Computed values

| formula | space group | system | functional | remark | result |
|---|---|---|---|---|---|
| Cu2LaNaF8 | I422 | - | r2SCAN+U | - | energy above hull 17 meV/atom; density 4.59 g/cm³ |
| Al2GeSe | I-42d | Se-on-Al antisite defect | r2SCAN with HSE06 band edges | further charges may be stable | unpaired electrons (charge 0) 1; unpaired electrons (charge -1) 0.00 |
| AgNaCl3 | R-3c | - | DFT-r2SCAN | - | field gradient Vzz (Cl) 18.8 ×10²¹ V/m²; field gradient's asymmetry (Cl) 0.16; quadrupole coupling size (Cl) 37.1 MHz; highest NQR line (Cl) 18.6 MHz |
| In2GaF5 | I4mm | +1% uniaxial strain along [110] | TASK | - | calculated band gap 4.3 eV |
| Ni9LaSi3 | C2/m | - | DFT-r2SCAN | - | nearest neighbours (Ni–Si) 2.30 Å; nearest neighbours (La–Ni) 2.86 Å |
| AmSr2K3O6 | C2/m | - | DFT-r2SCAN | - | magnetisation 0.22 T |
| Sn2O(PO4)2 | Pnma | - | DFT-r2SCAN | - | formation energy -2.1 eV/atom |
| SnGe3 | Pmn2_1 | - | DFT-HSE06 | - | formation energy 0.1 eV/atom |
| NiMg | P4/mmm | - | PBEsol+DMFT | - | largest lasting moment of a d shell in the paramagnet 0.071 μB; largest instantaneous moment of a d shell 0.858 μB; mass enhancement of the quasiparticles 1.255 |
| Sc4La4Ge4CN | Cmmm | - | DFT-r2SCAN | - | volume 23 Å³/atom |
| GaLa3O6 | Cmc2_1 | T = 600 K | DFT-r2SCAN | - | frequency below which heat is carried in 100 nm grains (50%) 52 cm-1; frequency below which heat is carried in 100 nm grains (90%) 181 cm-1 |
| MoSrF6 | R-3 | - | r2SCAN+U | - | site moments (Mo) 1.12 μB |
| Rh6Mg5Te | Cmmm | - | DFT-PBEsol | - | lowest optical phonon at the zone centre (negative if imaginary) 99.06 cm⁻¹ |
| Ag2Si2O5 | Pbcn | - | DFT-r2SCAN | - | field gradient Vzz (Ag) -8.81 ×10²¹ V/m²; field gradient's asymmetry (Ag) 0.56; field gradient Vzz (Si) -2.35 ×10²¹ V/m²; field gradient's asymmetry (Si) 0.18 |
| DyPS4 | I41/acd | Ca on Dy's site, site 8a at 0 0.25 0.38 | r2SCAN with HSE06 band edges | further charges may be stable | zero phonon line (electron capture at charge 0) 2.60 eV; relaxation energy (electron capture at charge 0) 0.76 eV; mean phonon energy (electron capture at charge 0) 35 meV; lower bound on the Huang Rhys factor (electron capture at charge 0) 21.4; classical barrier to nonradiative capture (electron capture at charge 0) 1.11 eV; emission peak if radiative (electron capture at charge 0) 1.84 eV |
| NaCdAs | Pnma | Li on Cd's site, in the growth that favours it most | r2SCAN with HSE06 band edges | - | formation energy with Fermi level in mid gap 0.05 eV |